Computed values

Compound, Space group, Functional, Conventional cell volume [Å³], Number of atoms in the cell
Ag3In3TeSe5, Cm, PET-OMAD-S (machine-learned potential), 538.4, 24